First-principles data

GGA-PBEsol predicts that the B6 Be1 O13 Zn3 (0001) surface [R3m, #160] (remark: may be polar) has a γ_surf of 1.24 J/m^2.

r²SCAN+rVV10 gives Al1 Na1 Te2 [I4/mcm, #140] a sodium electric field gradient (Vzz) of 0.33 ×10²¹ V/m², an EFG asymmetry (Na) of 0.00, a magnitude of CQ(Na) of 0.822 MHz, a max. NQR freq. (Na) of 0.411 MHz, an aluminum electric field gradient (Vzz) of -0.42 ×10²¹ V/m² and an EFG asymmetry (Al) of 0.00.

When B1 Co3 (Fe3C type, Pnma) is measured, the saturation moment per atom is 0.833 μB. r²SCAN gives B1 Co3 [Cmcm, #63] a total magnetic moment per atom of 1.08 μB per atom.

r²SCAN predicts that Al1 Ca2 La1 N1 [P4/mmm, #123] has a Js of 0.060 T and a spin polarization at the Fermi level of -51 %.

r²SCAN gives BaB2C2 [I4/mcm] (at 600 K) a lattice contribution to the thermal conductivity along a within one grain of size 100 nm of 18 W/mK, a phonon thermal conductivity in the b direction inside one 100 nm grain of 18 W/mK and a phonon thermal conductivity in the c direction inside one 100 nm grain of 4.1 W/mK.

r²SCAN gives Ag1 F1 S1 Sr1 [P4/nmm, #129] a V/N of 18.8 Å^3/atom.

r²SCAN gives Al9 Ru5 Y2 [I4/mmm, #139] a bulk modulus B0 of 149 GPa.

r²SCAN, with independent particles gives Mn1 Si1 Y1 [P4/nmm, #129] a film extinction coefficient at 365 nm of 2.12 and an optical constant n of the film at a wavelength of 365 nm of 2.46.

r²SCAN gives Al1 In2 Pd4 Y1 [R3̄m, #166] an average QTAIM atomic volume of Y of 14.5 Å^3, an average QTAIM atomic volume of Pd of 21.0 Å^3, an average QTAIM atomic volume of In of 17.8 Å^3 and an average QTAIM atomic volume of Al of 8.2 Å^3.

GW (G0W0 from PBE) predicts that Al2 As3 Ga4 P3 [Pm, #6] (+3.6% uniaxial strain along [100]) has a calculated bandgap energy of 1.51 eV.

r²SCAN+rVV10 gives C₁₄H₂₂Cu₃O₁₆S₂ [P1̄, #2] a total magnetic moment per atom of 0.00 μB per atom.

r²SCAN predicts that Fe1 S2 Ti6 [P6̄2m, #189] has an interband contribution to ε2 at 3 eV of 17 and an interband contribution to ε2 at 5 eV of 7.3.

HSE06 + SOC predicts that electron transport in Ba6 Se1 Te5 [C2/m, #12] has a thermoelectric power (TEP) at 300 K with doping of 1e+18 per cubic centimetre of -489 μV K⁻¹, a thermoelectric power (TEP) at 300 K with doping of 1e+19 per cubic centimetre of -293 μV K⁻¹, a thermoelectric power (TEP) at 300 K with doping of 1e+20 per cubic centimetre of -120 μV K⁻¹ and a thermoelectric power (TEP) at 300 K with doping of 1e+21 per cubic centimetre of -25 μV K⁻¹.

HISS gives Al1 Ga1 Hf6 N1 [P3m1, #156] a mean density of states in a window of roughly ±0.2 eV centred on EF of 0.585 states/eV per atom.

PBEsol+DMFT gives As1 Fe5 Sb3 [Imm2, #44] a largest paramagnetic-state d-shell local moment at long times of 1.997 Bohr magnetons and a largest instantaneous d-electron local moment of 2.424 Bohr magnetons.

r²SCAN+rVV10 gives Ge1 Te2 Y3 [C2/c, #15] an average QTAIM atomic volume of Y of 16.8 Å^3, an average QTAIM atomic volume of Ge of 36.6 Å^3 and an average QTAIM atomic volume of Te of 40.0 Å^3.

HSE predicts that C1 Co1 Na3 O7 P1 [P2₁, #4] has a largest sphere-integrated Co moment magnitude of 2.62 Bohr magnetons.

r²SCAN gives Ca2IrCuAl4 [Amm2] an ε′(633 nm) of -3.9 and an absorptive part ε2 of the complex permittivity for 633 nm light of 12.

r²SCAN predicts that C1 In2 La6 O1 [Fm3̄m, #225] has a density of states at the Fermi level of 0.45 per eV per atom.

r²SCAN+rVV10 predicts that S3 Se1 Te4 Y8 [R3̄m, #166] has an EF-referenced center of mass of the occupied Se 4p partial DOS of -5.45 eV, a S 3p PDOS per atom integrated over occupied states of 4.6 and an EF-referenced center of mass of the occupied S 3p partial DOS of -5.76 eV.

r²SCAN+rVV10 gives the zirconium dihydride (112)/indium tantalate (010) interface (remark: this method failed a lab check: work of separation) a work of separation W_sep of 2.05 J/m^2.

r²SCAN predicts that grossite (CaAl₄O₇) (at 300 K) has a median free path of the heat carriers of 39 nm, a κ-weighted median phonon speed of 3.9 km s⁻¹ and a κ-weighted median phonon relaxation time of 6.5 ps.

r²SCAN+rVV10 predicts that Li1 N28 Si14 Ti1 W6 [R3, #146] has a total magnetic moment per atom of 0.00 μB per atom.

Eliashberg theory (on r²SCAN's linear response, with PBEsol's spin-orbit correction) gives Au2 Pb2 Pd1 [C2/c, #15] a λ⟨ω²⟩ (r2SCAN, with any SOC correction) of 39 meV² and a logarithmic average phonon frequency ω_log in r2SCAN, including any spin-orbit correction of 5.0 meV.